PET-MAD-S 1.6 (machine-learned potential) run on TaVS5 (space group Pm) finished: unit cell volume (Z = 1) = 146.1 Å³, volume per atom = 20.88 Å³
DFT-PBEsol run on tin arsenide (space group P63/mmc) finished: unit cell volume = 94.84 Å³, number of formula units Z = 2